Ni2In-type MnCoGe by HSE06 hybrid DFT => cell volume 79.68 Å³, number of formula units Z 2, volume per atom 13.28 Å³
Ba2AgTeO6 (space group I4/m, No. 87) by r2SCAN meta-GGA => unit cell volume (20 atoms) 294.4 Å³